At the DFT-r2SCAN level, Al<sub>2</sub>Sn<sub>2</sub>S<sub>5</sub> (space group Pna2<sub>1</sub>) shows a shear modulus G of 16.6 GPa, a Young's modulus (Y) of 41.1 GPa, a Poisson ratio (ν) of 0.24, a ρ of 3.44 g/cm^3, a K of 26.4 GPa and a universal anisotropic index of 0.59.
According to DFT-r2SCAN, Co<sub>2</sub>As (space group Fm-3m) has a reflectivity at 450 nm of 45 %, a reflectivity at 550 nm of 51 %, a reflectivity at 633 nm of 54 % and a reflectivity at 650 nm of 56 %.
At the DFT-HSE06 level, RbAgPtF6 (space group P312) (remark: doubtful: it includes the strain energy of another functional's geometry) shows a formation enthalpy of -1.8 eV/atom.
At the r2SCAN+U level, CaWSbO<sub>6</sub> (space group C2/c) shows a principal component of the electric field gradient at the antimony site of -8.55 ×10²¹ V/m², an asymmetry parameter of the electric field gradient at Sb of 0.75, a size of the Sb NMR quadrupolar coupling C<sub>Q</sub> of 112 MHz and a highest ν<sub>NQR</sub>(Sb) of 31.0 MHz.
According to r2SCAN with HSE06 band edges, N on Se's site in CdZn3Se4 (space group P-43m) (in the growth that favours it most) has a formation energy with the Fermi level at midgap of 2.21 eV.
According to DFT-HSE06, LuAgPb (space group P-62m) has a calculated energy band gap of 0.0 eV.
At the r2SCAN+rVV10 level, ZnCl<sub>6</sub> (space group P-1) shows a mean Zn Bader volume of 10.6 Å³ and a mean Cl Bader volume of 25.7 Å³.
At the DFT-r2SCAN level, SiO2 (space group Ama2) shows a formation enthalpy of -3.0 eV/atom. Measurements on SiO2 (phase not stated) find a formation enthalpy of -910.9 kJ/mol, or -3.147 eV/atom (298 K).
According to DFT-r2SCAN, the (110) surface of EuNbO3 (space group Imma) (ending in half a plane of Nb over O) has a m<sub>loc</sub> of the uppermost Eu sites of 6.56 μB.
At the r2SCAN+U+rVV10 level, Tl<sub>3</sub>Mn<sub>2</sub>Cl<sub>2</sub>F<sub>5</sub> (space group I4/mmm) shows an unsigned on-site spin magnetic moment (Mn, w/ SOC) of 4.20 μB.
According to DFT-r2SCAN, Cu3Ti2Nb2O12 (space group C2/m) has an E_above_hull of 31 meV per atom, a cohesive energy per atom of 5.91 eV/atom and a ρ of 5.36 g/cm^3.
At the DFT-r2SCAN level, Y<sub>3</sub>Cu<sub>2</sub>Zn<sub>4</sub> (space group C2/m) shows a C<sub>abs</sub>/V of a small sphere in water (400–700 nm) of 38 μm²/μm³ and a C<sub>abs</sub>/V of a small sphere in water (700–1350 nm) of 4.0 μm²/μm³.
At the DFT-r2SCAN level, Ac<sub>2</sub>MnSnS<sub>6</sub> (space group P2<sub>1</sub>/c) shows an average spin moment m<sub>s</sub> per Mn site including the moments it induces of 4.89 μB.
At the r2SCAN+rVV10 level, Cd<sub>2</sub>As<sub>3</sub>I (space group C2/c) (600 K) shows a third-order anharmonic force in classically sampled thermal configurations as a percent of the harmonic force of 25, a Γ<sub>4ph</sub> as a percentage of Γ<sub>total</sub> for heat-carrying phonons of 26 and a coherence contribution to lattice thermal conductivity in percent of 18.
At the r2SCAN with spin–orbit coupling level, electrons as charge carriers in ordered Ba<sub>0.2</sub>Ca<sub>0.8</sub>Te (space group C2/m) shows a max. power factor/τ (T = 300 K) of 10 ×10¹⁰ W/(m K² s), a max. power factor/τ (T = 600 K) of 28 ×10¹⁰ W/(m K² s) and a max. power factor/τ (T = 900 K) of 47 ×10¹⁰ W/(m K² s).
At the DFT-HSE06 level, a rhodium-site vacancy in Hf<sub>2</sub>RhIrAs<sub>2</sub> (space group Pm) (1a (0.19, 0, 0.56)) shows a trap level E<sub>t</sub> − E<sub>v</sub> (+/0) of 0.56 eV and a trap depth E<sub>c</sub> − E<sub>t</sub> (+/0) of 0.00 eV.
At the DFT (LDA) level, Hf<sub>2</sub>S (space group P6<sub>3</sub>/mmc) (under biaxial strain of +2.4% in the (10-10) plane) shows a calculated energy band gap of 0.0 eV.
At the SevenNet-l3i5 (machine-learned potential) level, ordered Sc<sub>0.5</sub>In<sub>0.5</sub>N (space group P-4m2) shows a softest optical mode frequency at q = 0 (negative if unstable) of 152.2 cm^-1.
According to DFT-r2SCAN, Sc<sub>3</sub>FeZn<sub>2</sub> (space group P4/mmm) has a principal component of the electric field gradient at the iron site of 1.07 ×10²¹ V/m², an asymmetry parameter of the electric field gradient at Fe of 0.00, a principal component of the electric field gradient at the zinc site of -1.04 ×10²¹ V/m², an asymmetry parameter of the electric field gradient at Zn of 0.00, a size of the Zn NMR quadrupolar coupling C<sub>Q</sub> of 3.08 MHz and a highest ν<sub>NQR</sub>(Zn) of 0.923 MHz.
At the r2SCAN+rVV10 level, Pd<sub>2</sub>PtAs<sub>6</sub> (space group Pbca) (without spin polarization) shows a formation enthalpy of -0.4 eV/atom.
According to r2SCAN+rVV10, cubic TaN(100) grown on tetragonal ZrO<sub>2</sub>(001) (remark: this method failed a lab check: work of separation) has a work of separation per unit area of 2.38 J/m².
According to DFT-r2SCAN, Nb<sub>3</sub>Cr<sub>3</sub>N (space group Fd-3m) has an atomic volume of 13 Å^3/atom.
At the r2SCAN+rVV10 with HSE06 band edges level, P3m1 CuScS2(11-20) on P4/nmm LaCuOS(001) shows a band offset VBM(CuScS<sub>2</sub>) − VBM(LaCuOS) of -0.07 eV and a band offset CBM(CuScS<sub>2</sub>) − CBM(LaCuOS) of -1.08 eV.
According to PET-OMat-S (machine-learned potential), Cu<sub>2</sub>PbTe<sub>3</sub> (space group Imm2) (P = 2 GPa) has an atomic volume of 29 Å^3/atom.